Calculated properties

According to MS0, Br3 Cs1 Li2 [P-4m2] has a unit cell volume (Z = 1) of 179.9 Å³. According to r2SCAN+U, Co1 Cs1 F6 Sc1 [C2/m] has a unit cell volume (36 atoms) of 608.0 Å³. According to r²SCAN, Ba4YLu3O10 [C2] has a unit cell volume (36 atoms) of 648.6 Å³ and a volume per atom of 18.02 Å³. At the r²SCAN level, Bi2 Ge2 In1 Pt7 [I4/mmm] shows a unit cell volume (Z = 2) of 479.5 Å³. According to PET-MAD-S 1.6 (machine-learned potential), Mg1 Se3 Zn2 [P3m1] has a unit cell volume (6 atoms) of 143.3 Å³ and a volume per atom of 23.88 Å³. According to PW91, Pd2GeSi [Pmn21] has a unit cell volume (8 atoms) of 128.3 Å³. According to PBEsol, O4 Sr1 Zn3 [R-3m] has a unit cell volume (hexagonal axes, 24 atoms) of 270.1 Å³ and a volume per atom of 11.25 Å³. According to r2SCAN+rVV10, ScFeP [Pnma] has a unit cell volume (12 atoms) of 172.0 Å³ and a volume per atom of 14.33 Å³.